Formula & Symmetry & Functional & F_vib(50 K) [meV/atom] & F_vib(100 K) [meV/atom] & F_vib(200 K) [meV/atom] & F_vib(298 K) [meV/atom] & F_vib(600 K) [meV/atom] & F_vib(1000 K) [meV/atom] \\
\hline
Pd3Li4KF12 & Im-3, cubic & DFT-r2SCAN & 52 & 50 & 39 & 19 & -80 & -269 \\